Computed values

rhombohedral CaO6P2Rb2 (R-3m, No. 166) | DFT (r2SCAN) | average on-site force constant of Rb 46 N/m | average on-site force constant of Ca 135 N/m | average on-site force constant of P 910 N/m | average on-site force constant of O 305 N/m
monoclinic Cu2HgS2Se2Si (C2, No. 5) | DFT (r2SCAN) | average on-site force constant of Cu 59 N/m | average on-site force constant of Hg 65 N/m | average on-site force constant of Si 242 N/m | average on-site force constant of Se 142 N/m | average on-site force constant of S 155 N/m
monoclinic silver fluorophosphate (C2/c, No. 15) | DFT (r2SCAN) | average on-site force constant of Ag 51 N/m | average on-site force constant of P 964 N/m | average on-site force constant of O 318 N/m | average on-site force constant of F 203 N/m
trigonal Cl2SiY2 (P-3m1, No. 164) | r2SCAN+rVV10 | average on-site force constant of Y 117 N/m | average on-site force constant of Si 135 N/m | average on-site force constant of Cl 56 N/m